DFT results

According to HSEsol, Li$_{3}$NiCoMnO$_{6}$ [C2, no. 5] has a conventional cell volume (24 atoms) of 194.2 Å³. According to r2SCAN, Ta$_{6}$Pt [R$\bar{3}$m, no. 166] has a conventional cell volume (hexagonal axes, Z = 3) of 366.0 Å³ and a volume per atom of 17.43 Å³. At the r2SCAN level, ordered Mg$_{0.2}$Cd$_{0.8}$Se$_{0.4}$Te$_{0.6}$ [R3m, no. 160] shows a conventional cell volume (hexagonal axes, 30 atoms) of 969.0 Å³. According to r2SCAN, TiPdPtGa [F$\bar{4}$3m, no. 216] has a conventional cell volume of 241.0 Å³ and a number of atoms in the cell of 16. According to SevenNet-0 (machine-learned potential), Ni$_{4}$CuSn [C2/m, no. 12] has a conventional cell volume (12 atoms) of 148.6 Å³. At the PET-OMat-S (machine-learned potential) level, β-Ge3N4 [P63/m] shows a conventional cell volume (Z = 2) of 177.9 Å³. According to r2SCAN, Ag$_{6}$(BO$_{4}$)(SO$_{4}$) [I4$_{1}$/amd, no. 141] has a conventional cell volume (Z = 4) of 806.4 Å³. At the r2SCAN level, YMg2Ga9 [P4/mmm] shows a conventional cell volume of 218.5 Å³ and a number of formula units Z of 1. At the BEEF-vdW level, Pt$_{2}$NiTe$_{6}$ [P$\bar{3}$1m, no. 162] shows a conventional cell volume of 233.9 Å³, a number of formula units Z of 1 and a volume per atom of 25.98 Å³. At the PBE level, Li$_{2}$PbTa$_{2}$O$_{7}$ [I4/mmm, no. 139] shows a conventional cell volume of 294.5 Å³ and a number of atoms in the cell of 24. At the r2SCAN level, ordered Ba$_{0.5}$Ca$_{0.5}$N$_{2}$ [C2/m, no. 12] shows a conventional cell volume of 187.6 Å³ and a number of atoms in the cell of 12. At the MS1 level, SrAl$_{2}$O$_{4}$ [P2$_{1}$/m, no. 11] shows a conventional cell volume of 157.4 Å³, a number of atoms in the cell of 14 and a volume per atom of 11.24 Å³. At the r²SCAN+rVV10 level, NaAlSiO$_{4}$ [Pna2$_{1}$, no. 33] shows a conventional cell volume (28 atoms) of 360.4 Å³ and a volume per atom of 12.87 Å³. At the r2SCAN level, Mg$_{6}$RhGa$_{2}$ [P$\bar{6}$2m, no. 189] shows a conventional cell volume of 168.7 Å³, a number of atoms in the cell of 9 and a volume per atom of 18.74 Å³. At the MACE-MPA-0 (machine-learned potential) level, UCo2Ge2 [P4/mmm] shows a conventional cell volume (10 atoms) of 157.6 Å³ and a volume per atom of 15.76 Å³. According to r2SCAN, Cd2Hg4SeS5 [Cm] has a conventional cell volume (Z = 2) of 633.2 Å³ and a volume per atom of 26.38 Å³.